We ran r²SCAN+SOC on holes in the valence band of tetragonal UK2O4 (space group I4/mmm) and found that its thermopower S with 1e+18 carriers/cm³ at 300 K is 644 uV/K, its thermopower S with 1e+19 carriers/cm³ at 300 K is 446 uV/K, its thermopower S with 1e+20 carriers/cm³ at 300 K is 251 uV/K and its thermopower S with 1e+21 carriers/cm³ at 300 K is 83 uV/K.
We ran r²SCAN+SOC on electrons in KP (space group P212121) and found that its thermopower S with 1e+18 carriers/cm³ at 300 K is -478 uV/K, its thermopower S with 1e+19 carriers/cm³ at 300 K is -283 uV/K, its thermopower S with 1e+20 carriers/cm³ at 300 K is -112 uV/K and its thermopower S with 1e+21 carriers/cm³ at 300 K is -33 uV/K.
When holes in the valence band of rhombohedral Hf7Sr2O16 (space group R-3) is calculated with HSE06+SOC, the thermopower S with 1e+18 carriers/cm³ at 300 K is 660 uV/K, the thermopower S with 1e+19 carriers/cm³ at 300 K is 462 uV/K, the thermopower S with 1e+20 carriers/cm³ at 300 K is 266 uV/K and the thermopower S with 1e+21 carriers/cm³ at 300 K is 83 uV/K.
We ran r²SCAN+SOC on electrons in BaLa2TiN4 (space group Cmcm) and found that its thermopower S with 1e+18 carriers/cm³ at 300 K is -465 uV/K, its thermopower S with 1e+19 carriers/cm³ at 300 K is -277 uV/K, its thermopower S with 1e+20 carriers/cm³ at 300 K is -134 uV/K and its thermopower S with 1e+21 carriers/cm³ at 300 K is -37 uV/K.
When electrons in Cd3ZnSe4 (space group P-43m) is calculated with HSE06+SOC, the thermopower S with 1e+18 carriers/cm³ at 300 K is -224 uV/K and the thermopower S with 1e+19 carriers/cm³ at 300 K is -77 uV/K.
When free carriers (electrons) in rhombohedral Rb2PbSe2O8 (space group R-3m) is calculated with r²SCAN+SOC, the thermopower S with 1e+18 carriers/cm³ at 300 K is -502 uV/K, the thermopower S with 1e+19 carriers/cm³ at 300 K is -306 uV/K, the thermopower S with 1e+20 carriers/cm³ at 300 K is -132 uV/K and the thermopower S with 1e+21 carriers/cm³ at 300 K is -39 uV/K.
We ran HSE06+SOC on electrons in olivine-type Mg2SiS4 (space group Pnma) and found that its thermopower S with 1e+18 carriers/cm³ at 300 K is -408 uV/K, its thermopower S with 1e+19 carriers/cm³ at 300 K is -216 uV/K, its thermopower S with 1e+20 carriers/cm³ at 300 K is -72 uV/K and its thermopower S with 1e+21 carriers/cm³ at 300 K is -34 uV/K.
When holes in the valence band of monoclinic VZnO3F (space group P2_1/m) is calculated with r²SCAN+SOC, the thermopower S with 1e+18 carriers/cm³ at 300 K is 794 uV/K, the thermopower S with 1e+19 carriers/cm³ at 300 K is 595 uV/K, the thermopower S with 1e+20 carriers/cm³ at 300 K is 397 uV/K and the thermopower S with 1e+21 carriers/cm³ at 300 K is 204 uV/K.